Simulation summary

compound; symmetry; case; method; E_vac − E_VBM (semilocal DFT) [eV]; surface electron affinity (semilocal DFT) [eV]
PbF3; P42/mcm; (102) surface; r2SCAN+rVV10; 8.52; 5.90